{"compound": "monoclinic ruthenium germanide (RuGe₂)", "space_group": "C2/m", "method": "GGA-PBEsol", "unit cell volume [Å³]": 183.8, "number of atoms in the cell": 12}
{"compound": "monoclinic Cu₂Al₂SeSTe₂", "space_group": "C2", "method": "r²SCAN", "unit-cell volume [Å³]": 376.1, "number of formula units Z": 2}
{"compound": "tetragonal CeNb₅Ru₄ intermetallic", "space_group": "P4/m", "method": "r²SCAN", "cell volume [Å³]": 169.3, "number of atoms in the cell": 10}
{"compound": "trigonal rubidium strontium bismuth bromide (RbSrBiBr₆)", "space_group": "P312", "method": "CAM-B3LYP", "unit cell volume (9 atoms) [Å³]": 390.1}
{"compound": "layered LiRhO2", "space_group": "R-3m", "method": "GGA-PBEsol", "volume of the unit cell (hexagonal axes) [Å³]": 111.7, "number of formula units Z": 3}
{"compound": "monoclinic gallium aluminum arsenide (Ga₂AlAs₃)", "space_group": "C2", "method": "HSEsol", "volume of the unit cell (36 atoms) [Å³]": 805.7}
{"compound": "hexagonal GaTe", "space_group": "P63/mmc", "method": "PBE+D3(BJ)", "unit-cell volume [Å³]": 239.6, "number of atoms in the cell": 8, "volume per atom [Å³]": 29.95}
{"compound": "Cu3Au-type Pt₃Pb", "method": "GGA-PBEsol", "cell volume V [Å³]": 67.32, "number of atoms in the cell": 4}